First-principles data

With rev-vdW-DF2, we obtain for orthorhombic Sn2WCrS8 (Pmm2) a conventional cell volume (Z = 1) of 240.9 Å³ and a volume per atom of 20.08 Å³.
With r2SCANh, we obtain for triclinic Ba24AgN8F23 (P1) a volume of the conventional unit cell (Z = 1) of 1287 Å³.